First-principles data

Calculations on AgZrMg (space group P4/nmm, tetragonal) with HSE06 (remark: doubtful: it includes the strain energy of another functional's geometry) yield a ΔE<sub>f</sub> of -0.15 eV atom⁻¹.